Calculations on a V_Mg center in tetragonal MgGa2SiAs4 in I-42m, No. 121 (in the growth that favours it most) with r2SCAN with HSE06 band edges yield a formation energy at the VBM for charge state -1 of 2.43 eV and a formation energy at the VBM for charge state -2 of 3.18 eV.
Calculations on a N_Se center in cubic Y2ZnSe4 in Fd-3m, No. 227 (in the growth that favours it most) with r2SCAN+rVV10 with HSE06 band edges yield a formation energy at the VBM for charge state +1 of 2.26 eV and a formation energy at the VBM for charge state -1 of 2.66 eV.
Calculations on a Ni_Sn center in orthorhombic Ag2HgSnSe4 in Pmn21, No. 31 (in the growth that favours it most) with r2SCAN+rVV10 with HSE06 band edges yield a formation energy at the VBM for charge state +2 of 1.87 eV, a formation energy at the VBM for charge state +1 of 1.27 eV, a formation energy at the VBM for charge state -1 of 1.60 eV and a formation energy at the VBM for charge state -2 of 2.47 eV.
Calculations on a V_Li center in monoclinic LiSeF5 in Cc, No. 9 (in the growth that favours it most) with r2SCAN with HSE06 band edges (remark: further charges may be stable) yield a formation energy at the VBM for charge state 0 of 0.60 eV and a formation energy at the VBM for charge state -1 of 3.26 eV.
Calculations on a V_Sn center in tetragonal ordered Mg0.5Hg0.5SnAs2 in I-4, No. 82 (site 2d at 0 0.5 0.75, in the growth that favours it most) with r2SCAN+rVV10 with HSE06 band edges yield a formation energy at the VBM for charge state +2 of 1.52 eV, a formation energy at the VBM for charge state +1 of 1.72 eV, a formation energy at the VBM for charge state 0 of 1.62 eV, a formation energy at the VBM for charge state -1 of 2.53 eV and a formation energy at the VBM for charge state -2 of 3.38 eV.
Calculations on Mn on Mg's site in Mg2GeSe4 in Pnma (site 4a at 0 0 0, in the growth that favours it most) with r2SCAN with HSE06 band edges yield a formation energy at the VBM for charge state -1 of 2.53 eV.
Calculations on a W_i center in orthorhombic Mg3WN4 in Pmn21, No. 31 (in the growth that favours it most) with r2SCAN with HSE06 band edges yield a formation energy at the VBM for charge state 0 of 8.56 eV, a formation energy at the VBM for charge state -1 of 12.21 eV, a formation energy at the VBM for charge state -2 of 17.16 eV and a formation energy at the VBM for charge state -3 of 22.29 eV.
With r2SCAN+rVV10 with HSE06 band edges, we obtain for a H_i center in trigonal AgGaP2Se6 in P-31c, No. 163 (in the growth that favours it most) a formation energy at the VBM for charge state +1 of 0.67 eV and a formation energy at the VBM for charge state -1 of 2.38 eV.
With r2SCAN+rVV10 with HSE06 band edges, we obtain for a N_O center in triclinic Au(SeO3)Cl in P-1, No. 2 (site 2i at 0.09 0.0 0.68, in equilibrium with the phases into which the crystal would decompose) a formation energy at the VBM for charge state +1 of 3.93 eV, a formation energy at the VBM for charge state 0 of 4.01 eV and a formation energy at the VBM for charge state -1 of 6.18 eV.
With r2SCAN with HSE06 band edges, we obtain for a P_N center in aluminium nitride (in the growth that favours it most) a formation energy at the VBM for charge state +4 of 0.70 eV, a formation energy at the VBM for charge state +3 of 0.66 eV, a formation energy at the VBM for charge state +2 of 1.10 eV, a formation energy at the VBM for charge state +1 of 1.60 eV, a formation energy at the VBM for charge state 0 of 2.77 eV and a formation energy at the VBM for charge state -1 of 8.61 eV.
Calculations on a Zr_Y center in weberite-type Y3TaO7 in C2221, No. 20 (site 8c at 0.23 0.27 0.26, in the growth that favours it most) with r2SCAN with HSE06 band edges (remark: further charges may be stable) yield a formation energy at the VBM for charge state +1 of -3.46 eV.
With r2SCAN with HSE06 band edges, we obtain for Ge vacancy in Cu2CdGeTe2S2 in C2 (in the growth that favours it most) a formation energy at the VBM for charge state +2 of 1.65 eV, a formation energy at the VBM for charge state +1 of 2.07 eV, a formation energy at the VBM for charge state -1 of 3.14 eV, a formation energy at the VBM for charge state -2 of 3.66 eV, a formation energy at the VBM for charge state -3 of 4.94 eV and a formation energy at the VBM for charge state -4 of 6.49 eV.
With r2SCAN with HSE06 band edges, we obtain for a Li_Cu center in monoclinic LiCuCO3 in P21/c, No. 14 (in the growth that favours it most) a formation energy at the VBM for charge state 0 of 0.43 eV, a formation energy at the VBM for charge state -1 of 3.44 eV and a formation energy at the VBM for charge state -2 of 6.11 eV.
With r2SCAN with HSE06 band edges, we obtain for an Al_Zn center in tetragonal zinc antimonite in P42/mbc, No. 135 (in the growth that favours it most) (remark: further charges may be stable) a formation energy at the VBM for charge state +1 of -1.88 eV and a formation energy at the VBM for charge state 0 of 1.60 eV.
With r2SCAN with HSE06 band edges, we obtain for F on O's site in TaON in C2/m (site 4i at 0.14 0 0.51, in the growth that favours it most) (remark: further charges may be stable) a formation energy at the VBM for charge state +1 of -2.52 eV and a formation energy at the VBM for charge state 0 of 0.84 eV.
With r2SCAN+rVV10 with HSE06 band edges, we obtain for N on S's site in AuAsS in Pca21 (in the growth that favours it most) a formation energy at the VBM for charge state 0 of 3.20 eV and a formation energy at the VBM for charge state -1 of 3.51 eV.
With r2SCAN with HSE06 band edges, we obtain for a N_O center in grossite (monocalcium dialuminate) (site 8f at 0.19 0.44 0.08, in the growth that favours it most) a formation energy at the VBM for charge state +3 of 1.43 eV, a formation energy at the VBM for charge state +2 of 0.66 eV, a formation energy at the VBM for charge state 0 of 2.27 eV and a formation energy at the VBM for charge state -1 of 4.64 eV.
With r2SCAN with HSE06 band edges, we obtain for Si on Al's site in Cu2InAlSe4 in I-4 (in the growth that favours it most) a formation energy at the VBM for charge state +1 of -0.31 eV, a formation energy at the VBM for charge state 0 of 1.15 eV and a formation energy at the VBM for charge state -1 of 3.14 eV.
Calculations on an In_Al center in rhombohedral ordered In0.5Al0.5As in R3m, No. 160 (in the growth that favours it most) with r2SCAN+rVV10 with HSE06 band edges (remark: Its formation energy is below zero at every Fermi level, so either the crystal takes up this defect in bulk, or a competing phase that would limit it isn't listed) yield a formation energy at the VBM for charge state 0 of -0.12 eV.
With r2SCAN+rVV10 with HSE06 band edges, we obtain for a V_Te center in monoclinic ordered CuInTe1.5S0.5 in C2, No. 5 (site 2a at 0 0.76 0, in the growth that favours it most) a formation energy at the VBM for charge state +2 of 1.67 eV, a formation energy at the VBM for charge state 0 of 1.44 eV, a formation energy at the VBM for charge state -1 of 2.44 eV and a formation energy at the VBM for charge state -2 of 3.53 eV.
With r2SCAN with HSE06 band edges, we obtain for a H_i center in cubic silver(I) hexafluoroantimonate in Ia-3, No. 206 (in the growth that favours it most) a formation energy at the VBM for charge state +1 of -1.10 eV and a formation energy at the VBM for charge state -1 of 4.02 eV.
With r2SCAN with HSE06 band edges, we obtain for a Te_Sb center in cubic Tb3Cu3Sb4 in I-43d, No. 220 (in the growth that favours it most) (remark: further charges may be stable) a formation energy at the VBM for charge state +1 of 0.46 eV and a formation energy at the VBM for charge state 0 of 1.03 eV.
With r2SCAN with HSE06 band edges, we obtain for an Ag_Sc center in trigonal AgScSe2 in P-3m1, No. 164 (in the growth that favours it most) (remark: further charges may be stable) a formation energy at the VBM for charge state 0 of 1.24 eV, a formation energy at the VBM for charge state -1 of 1.43 eV and a formation energy at the VBM for charge state -2 of 1.61 eV.
Calculations on a Hf_i center in tetragonal Ba4Hf3O10 in I4/mmm, No. 139 (in the growth that favours it most) with r2SCAN with HSE06 band edges yield a formation energy at the VBM for charge state +4 of -9.25 eV.